{"compound": "MgMnSi2O6", "space_group": "C2/c, No. 15", "system": "temperature: 300 K", "method": "r2SCAN+U", "phononic part of the thermal conductivity for heat flow along the crystallographic a axis [W/mK]": 3.8, "κL,b [W/mK]": 2.8, "κL,c [W/mK]": 6.5}
{"compound": "PdCrTiO6", "space_group": "P42nm", "method": "r2SCAN", "E(VB) − E(VB−1) in the spin channel of the valence-band maximum [eV]": 0.03}